Simulation summary

According to r2SCAN+SOC, cubic LiI has a unit cell volume (8 atoms) of 218.2 Å³ and a volume per atom of 27.28 Å³. At the r2SCAN+rVV10 level, Li2CaI4 (I-4) shows a unit cell volume (Z = 2) of 541.4 Å³. According to DFT-LDA, Bi1 O9 Sm1 W2 (Pnma) has a unit cell volume (Z = 4) of 706.2 Å³. According to PET-OMAD-S (machine-learned potential), Cs2NaInCl6 (Fm-3m) has a cell volume V of 1159 Å³ and a number of atoms in the cell of 40. At the SCAN+rVV10 level, CsClF6 (R-3m) shows a volume of the conventional unit cell (hexagonal axes) of 398.3 Å³, a number of atoms in the cell of 24 and a volume per atom of 16.60 Å³. At the PET-OMat-S (machine-learned potential) level, Mo1 Ni1 (P4/nmm) shows a unit cell volume of 53.40 Å³, a number of atoms in the cell of 4 and a volume per atom of 13.35 Å³. At the DFT (r2SCAN) level, MgZrSe2 (P63/mmc) shows a unit cell volume of 162.1 Å³, a number of atoms in the cell of 8 and a volume per atom of 20.26 Å³. At the rVV10 level, C16H10ZnN4O2 (P-1) shows a volume of the conventional unit cell (Z = 1) of 325.6 Å³ and a volume per atom of 9.867 Å³. At the WC level, Cu2 S1 (Cmcm) (remark: doubtful: it relaxed to a cell whose proportions differ from the given one's by over 8%) shows a unit cell volume of 183.6 Å³ and a number of atoms in the cell of 12. At the DFT (PBEsol) level, Al1 In2 P1 Sb2 (Imm2) shows a volume of the conventional unit cell of 352.2 Å³ and a number of atoms in the cell of 12. At the r2SCAN+rVV10 level, C16H32N6NiO14 (P-1) shows a unit cell volume of 585.8 Å³ and a number of formula units Z of 1. At the MACE-MPA-0 (machine-learned potential) level, MgZnSi2As4 (I-4) shows a conventional cell volume of 371.4 Å³ and a number of formula units Z of 2. According to PET-MAD-S 1.6+D3(BJ) (machine-learned potential), Al1 In1 Mg1 O4 (R3m) has a unit cell volume (hexagonal axes, Z = 3) of 231.7 Å³. At the rev-vdW-DF2 level, NaAg4Sb2 (R-3m) shows a volume of the unit cell (hexagonal axes) of 485.9 Å³ and a number of atoms in the cell of 21. At the rev-vdW-DF2 level, Ga1 N2 Sc1 (R-3m) shows a cell volume (hexagonal axes) of 126.7 Å³, a number of formula units Z of 3 and a volume per atom of 10.56 Å³. According to MACE-MPA-0 (machine-learned potential), TiWMn4 (F-43m) has a volume of the unit cell (24 atoms) of 303.3 Å³.